Within PET-OMat-S (machine-learned potential), CoPtSi (P4/nmm) is found to have a formation energy of -0.5 eV per atom.

Within GGA-PBEsol, a (100)-oriented surface of AuIn$_{8}$ (I4/mmm) (4.9 Å slab) (remark: doubtful: the cells may differ in a second way, such as a distortion that only some of them made, so their differences needn't come from the stated change) is found to have a specific surface energy of 0.5 J/m^2.